Computed values

According to r²SCAN+rVV10, Sr4PBr5 (space group C2/m) has a vibrational Helmholtz energy A_vib at 50 K of 20 meV atom⁻¹, a vibrational Helmholtz energy A_vib at 100 K of 12 meV atom⁻¹, a vibrational Helmholtz energy A_vib at 200 K of -16 meV atom⁻¹, a vibrational Helmholtz energy A_vib at 298 K of -56 meV atom⁻¹, a vibrational Helmholtz energy A_vib at 600 K of -224 meV atom⁻¹ and a vibrational Helmholtz energy A_vib at 1000 K of -506 meV atom⁻¹.